PBE0 gives an Al substitutional on Hf in HZO (Pc, monoclinic) (long-range-ordered alloy) a (0/-) defect level above the top of the valence band of 1.42 eV.

DFT-HSE06 predicts that a Pt antisite on the La site in double perovskite PtMgLa2O6 has a (+/0) defect level above the top of the valence band of 1.13 eV, a (+/0) defect level below the bottom of the conduction band of 2.77 eV, a (0/-) defect level above the top of the valence band of 1.22 eV, a (0/-) defect level below the bottom of the conduction band of 2.68 eV, a (-/2-) defect level above the top of the valence band of 2.89 eV and a (-/2-) defect level below the bottom of the conduction band of 1.01 eV.

DD-RSH-CAM predicts that a F self-interstitial in palladium tetrafluoride (Fdd2, orthorhombic) has a (+/0) defect level above the top of the valence band of 1.81 eV, a (+/0) defect level below the bottom of the conduction band of 3.70 eV, a (0/-) defect level above the top of the valence band of 4.39 eV and a (0/-) defect level below the bottom of the conduction band of 1.12 eV.

DFT-HSE06 predicts that Cl on O's site in xenotime YPO4 (I41/amd) has a (+/-) defect level above the top of the valence band of 4.53 eV and a (+/-) defect level below the bottom of the conduction band of 3.30 eV.